First-principles data

SrCd₂As₂ [P-3m1] | AFQMC on cohesion (against r2SCAN) | AFQMC correction to E_coh: -0.10 eV/atom